* LaLu$_{0.75}$Al$_{0.25}$O$_3$/PbSnO$_3$ interface, coherently strained to (001)-oriented PbSnO$_3$: a dielectric-dependent hybrid with spin–orbit coupling calculated band gap of LaLu0.75Al0.25O3 6.376 eV, calculated band gap of PbSnO$_3$ 3.003 eV